Task: estimate the HSE06 + SOC result for hole transport in Cl4 Cs2 I2 Pd1 [I4/mmm].
Answer: Seebeck coefficient S at T = 300 K and doping concentration 1e+18 cm⁻³ 556 uV/K, Seebeck coefficient S at T = 300 K and doping concentration 1e+19 cm⁻³ 361 uV/K, Seebeck coefficient S at T = 300 K and doping concentration 1e+20 cm⁻³ 192 uV/K and Seebeck coefficient S at T = 300 K and doping concentration 1e+21 cm⁻³ 85 uV/K

Task: estimate the HSE06 + SOC result for free carriers (electrons) in Ag2 Se1 Si1 Te2 [Cmc21].
Answer: Seebeck coefficient S at T = 300 K and doping concentration 1e+18 cm⁻³ -264 uV/K, Seebeck coefficient S at T = 300 K and doping concentration 1e+19 cm⁻³ -101 uV/K, Seebeck coefficient S at T = 300 K and doping concentration 1e+20 cm⁻³ -66 uV/K and Seebeck coefficient S at T = 300 K and doping concentration 1e+21 cm⁻³ -42 uV/K

Q: What does r2SCAN + SOC give for free carriers (electrons) in Ba2 Hf1 S5 Zn1 [Cmc21]?
A: The Seebeck coefficient S at T = 300 K and doping concentration 1e+18 cm⁻³ is -471 uV/K, the Seebeck coefficient S at T = 300 K and doping concentration 1e+19 cm⁻³ is -278 uV/K, the Seebeck coefficient S at T = 300 K and doping concentration 1e+20 cm⁻³ is -113 uV/K and the Seebeck coefficient S at T = 300 K and doping concentration 1e+21 cm⁻³ is -19 uV/K.

Task: estimate the r2SCAN + SOC result for hole transport in Te2 Y1 [P4/nmm] (remark: The undoped crystal's own electrons and holes change the coefficient by 10 μV/K or more up to 10²⁰ per cm³ at 300 K, up to 10²¹ at 600 K and up to 10²¹ at 900 K, and the second set's often at heavier doping and lower temperature too. Those values hang on the overlap, and on giving electrons and holes the same relaxation time. r2SCAN can close a real gap).
Answer: Seebeck coefficient S at T = 300 K and doping concentration 1e+18 cm⁻³ 1 uV/K, Seebeck coefficient S at T = 300 K and doping concentration 1e+19 cm⁻³ 1 uV/K and Seebeck coefficient S at T = 300 K and doping concentration 1e+21 cm⁻³ 0 uV/K

Task: estimate the r2SCAN + SOC result for hole transport in Ca1 S6 Sr1 [C2].
Answer: Seebeck coefficient S at T = 300 K and doping concentration 1e+18 cm⁻³ 462 uV/K, Seebeck coefficient S at T = 300 K and doping concentration 1e+19 cm⁻³ 268 uV/K, Seebeck coefficient S at T = 300 K and doping concentration 1e+20 cm⁻³ 103 uV/K and Seebeck coefficient S at T = 300 K and doping concentration 1e+21 cm⁻³ 27 uV/K

Task: estimate the HSE06 + SOC result for electrons in LiZnSb [F-43m].
Answer: Seebeck coefficient S at T = 300 K and doping concentration 1e+18 cm⁻³ -461 uV/K, Seebeck coefficient S at T = 300 K and doping concentration 1e+19 cm⁻³ -268 uV/K, Seebeck coefficient S at T = 300 K and doping concentration 1e+20 cm⁻³ -115 uV/K and Seebeck coefficient S at T = 300 K and doping concentration 1e+21 cm⁻³ -64 uV/K

Task: estimate the r2SCAN + SOC result for free carriers (electrons) in Ba3 O9 Pt2 Zr1 [P63/mmc] (remark: The electrons are so heavy that they may hop rather than move in bands, which the calculation assumes).
Answer: Seebeck coefficient S at T = 300 K and doping concentration 1e+18 cm⁻³ -724 uV/K, Seebeck coefficient S at T = 300 K and doping concentration 1e+19 cm⁻³ -526 uV/K, Seebeck coefficient S at T = 300 K and doping concentration 1e+20 cm⁻³ -331 uV/K and Seebeck coefficient S at T = 300 K and doping concentration 1e+21 cm⁻³ -152 uV/K

Q: What does r2SCAN + SOC give for free carriers (electrons) in Al1 Ga1 Mg1 Se4 [I-4]?
A: The Seebeck coefficient S at T = 300 K and doping concentration 1e+18 cm⁻³ is -322 uV/K, the Seebeck coefficient S at T = 300 K and doping concentration 1e+19 cm⁻³ is -149 uV/K, the Seebeck coefficient S at T = 300 K and doping concentration 1e+20 cm⁻³ is -91 uV/K and the Seebeck coefficient S at T = 300 K and doping concentration 1e+21 cm⁻³ is -46 uV/K.

Q: What does r2SCAN + SOC give for hole transport in Ba2 N2 O11 Ti6 [Cm]?
A: The Seebeck coefficient S at T = 300 K and doping concentration 1e+18 cm⁻³ is 699 uV/K, the Seebeck coefficient S at T = 300 K and doping concentration 1e+19 cm⁻³ is 501 uV/K, the Seebeck coefficient S at T = 300 K and doping concentration 1e+20 cm⁻³ is 301 uV/K and the Seebeck coefficient S at T = 300 K and doping concentration 1e+21 cm⁻³ is 96 uV/K.

Q: What does r2SCAN + SOC give for holes in Na2BaSi2O6 [P21]?
A: The Seebeck coefficient S at T = 300 K and doping concentration 1e+18 cm⁻³ is 705 uV/K, the Seebeck coefficient S at T = 300 K and doping concentration 1e+19 cm⁻³ is 507 uV/K, the Seebeck coefficient S at T = 300 K and doping concentration 1e+20 cm⁻³ is 309 uV/K and the Seebeck coefficient S at T = 300 K and doping concentration 1e+21 cm⁻³ is 113 uV/K.

Task: estimate the r2SCAN + SOC result for free carriers (electrons) in Al1 Sb1 [P42/mnm] (remark: The undoped crystal's own electrons and holes change the coefficient by 10 μV/K or more up to 10¹⁸ per cm³ at 900 K, and the second set's often at heavier doping and lower temperature too. Those values hang on the gap, and on giving electrons and holes the same relaxation time. r2SCAN usually makes a gap too narrow. HSE06 gives these bands a gap of 1.12 eV).
Answer: Seebeck coefficient S at T = 300 K and doping concentration 1e+18 cm⁻³ -374 uV/K, Seebeck coefficient S at T = 300 K and doping concentration 1e+19 cm⁻³ -187 uV/K, Seebeck coefficient S at T = 300 K and doping concentration 1e+20 cm⁻³ -73 uV/K and Seebeck coefficient S at T = 300 K and doping concentration 1e+21 cm⁻³ -43 uV/K

Q: What does HSE06 + SOC give for electrons in ZnSnAs2 [P-4m2]?
A: The Seebeck coefficient S at T = 300 K and doping concentration 1e+18 cm⁻³ is -169 uV/K, the Seebeck coefficient S at T = 300 K and doping concentration 1e+19 cm⁻³ is -108 uV/K and the Seebeck coefficient S at T = 300 K and doping concentration 1e+20 cm⁻³ is -41 uV/K.

Q: What does r2SCAN + SOC give for holes in Sn5TeSe4 [C2/m] (remark: The undoped crystal's own electrons and holes change the coefficient by 10 μV/K or more up to 10¹⁸ per cm³ at 300 K, up to 10¹⁹ at 600 K and up to 10²⁰ at 900 K, and the second set's often at heavier doping and lower temperature too. Those values, of which some even have their sign reversed, hang on the gap, and on giving electrons and holes the same relaxation time. r2SCAN usually makes a gap too narrow. HSE06 gives these bands a gap of 0.14 eV)?
A: The Seebeck coefficient S at T = 300 K and doping concentration 1e+18 cm⁻³ is 132 uV/K, the Seebeck coefficient S at T = 300 K and doping concentration 1e+19 cm⁻³ is 227 uV/K, the Seebeck coefficient S at T = 300 K and doping concentration 1e+20 cm⁻³ is 73 uV/K and the Seebeck coefficient S at T = 300 K and doping concentration 1e+21 cm⁻³ is 42 uV/K.

Q: What does HSE06 + SOC give for free carriers (electrons) in Cu2 Ga1 In1 Se2 Te2 [C2]?
A: The Seebeck coefficient S at T = 300 K and doping concentration 1e+18 cm⁻³ is -207 uV/K, the Seebeck coefficient S at T = 300 K and doping concentration 1e+19 cm⁻³ is -66 uV/K and the Seebeck coefficient S at T = 300 K and doping concentration 1e+20 cm⁻³ is -37 uV/K.

Q: What does r2SCAN + SOC give for hole transport in Ge1 O6 Se2 [P21/c] (remark: The holes are so heavy that they may hop rather than move in bands, which the calculation assumes)?
A: The Seebeck coefficient S at T = 300 K and doping concentration 1e+18 cm⁻³ is 757 uV/K, the Seebeck coefficient S at T = 300 K and doping concentration 1e+19 cm⁻³ is 559 uV/K, the Seebeck coefficient S at T = 300 K and doping concentration 1e+20 cm⁻³ is 362 uV/K and the Seebeck coefficient S at T = 300 K and doping concentration 1e+21 cm⁻³ is 175 uV/K.

Task: estimate the HSE06 + SOC result for free carriers (electrons) in rankinite (Ca3Si2O7).
Answer: Seebeck coefficient S at T = 300 K and doping concentration 1e+18 cm⁻³ -409 uV/K, Seebeck coefficient S at T = 300 K and doping concentration 1e+19 cm⁻³ -218 uV/K and Seebeck coefficient S at T = 300 K and doping concentration 1e+20 cm⁻³ -70 uV/K

Task: estimate the HSE06 + SOC result for holes in Ba3Ti2O7 [I4/mmm].
Answer: Seebeck coefficient S at T = 300 K and doping concentration 1e+18 cm⁻³ 785 uV/K, Seebeck coefficient S at T = 300 K and doping concentration 1e+19 cm⁻³ 587 uV/K, Seebeck coefficient S at T = 300 K and doping concentration 1e+20 cm⁻³ 390 uV/K and Seebeck coefficient S at T = 300 K and doping concentration 1e+21 cm⁻³ 200 uV/K

Task: estimate the HSE06 + SOC result for hole transport in Ga1 In1 S2 [I4/mcm].
Answer: Seebeck coefficient S at T = 300 K and doping concentration 1e+18 cm⁻³ -29 uV/K, Seebeck coefficient S at T = 300 K and doping concentration 1e+19 cm⁻³ 105 uV/K, Seebeck coefficient S at T = 300 K and doping concentration 1e+20 cm⁻³ 140 uV/K and Seebeck coefficient S at T = 300 K and doping concentration 1e+21 cm⁻³ 43 uV/K

Task: estimate the r2SCAN + SOC result for hole transport in Bi3 Sc1 Se6 [P21/m] (remark: The undoped crystal's own electrons and holes change the coefficient by 10 μV/K or more up to 10¹⁹ per cm³ at 600 K and up to 10²⁰ at 900 K, and the second set's often at heavier doping and lower temperature too. Those values, of which some even have their sign reversed, hang on the gap, and on giving electrons and holes the same relaxation time. r2SCAN usually makes a gap too narrow. HSE06 gives these bands a gap of 0.56 eV).
Answer: Seebeck coefficient S at T = 300 K and doping concentration 1e+18 cm⁻³ 490 uV/K, Seebeck coefficient S at T = 300 K and doping concentration 1e+19 cm⁻³ 295 uV/K, Seebeck coefficient S at T = 300 K and doping concentration 1e+20 cm⁻³ 118 uV/K and Seebeck coefficient S at T = 300 K and doping concentration 1e+21 cm⁻³ 25 uV/K

Task: estimate the HSE06 + SOC result for free carriers (electrons) in Ag3 Bi1 Cd2 O6 [C2/m].
Answer: Seebeck coefficient S at T = 300 K and doping concentration 1e+18 cm⁻³ -347 uV/K, Seebeck coefficient S at T = 300 K and doping concentration 1e+19 cm⁻³ -161 uV/K and Seebeck coefficient S at T = 300 K and doping concentration 1e+20 cm⁻³ -48 uV/K

Q: What does HSE06 + SOC give for electrons in Co3InSnS2 [R-3m]?
A: The Seebeck coefficient S at T = 300 K and doping concentration 1e+18 cm⁻³ is -733 uV/K, the Seebeck coefficient S at T = 300 K and doping concentration 1e+19 cm⁻³ is -535 uV/K, the Seebeck coefficient S at T = 300 K and doping concentration 1e+20 cm⁻³ is -338 uV/K and the Seebeck coefficient S at T = 300 K and doping concentration 1e+21 cm⁻³ is -156 uV/K.

Q: What does HSE06 + SOC give for free carriers (electrons) in Ba1 Ca1 O8 S2 [P-3m1]?
A: The Seebeck coefficient S at T = 300 K and doping concentration 1e+18 cm⁻³ is -436 uV/K, the Seebeck coefficient S at T = 300 K and doping concentration 1e+19 cm⁻³ is -243 uV/K and the Seebeck coefficient S at T = 300 K and doping concentration 1e+20 cm⁻³ is -86 uV/K.

Q: What does HSE give for holes in Ba2DyNbO6 [Fm-3m]?
A: The Seebeck coefficient S at T = 300 K and doping concentration 1e+18 cm⁻³ is 745 uV/K, the Seebeck coefficient S at T = 300 K and doping concentration 1e+19 cm⁻³ is 546 uV/K, the Seebeck coefficient S at T = 300 K and doping concentration 1e+20 cm⁻³ is 350 uV/K and the Seebeck coefficient S at T = 300 K and doping concentration 1e+21 cm⁻³ is 163 uV/K.

Task: estimate the HSE06 + SOC result for free carriers (electrons) in Bi1 O9 P3 [C2221].
Answer: Seebeck coefficient S at T = 300 K and doping concentration 1e+18 cm⁻³ -668 uV/K, Seebeck coefficient S at T = 300 K and doping concentration 1e+19 cm⁻³ -470 uV/K, Seebeck coefficient S at T = 300 K and doping concentration 1e+20 cm⁻³ -275 uV/K and Seebeck coefficient S at T = 300 K and doping concentration 1e+21 cm⁻³ -102 uV/K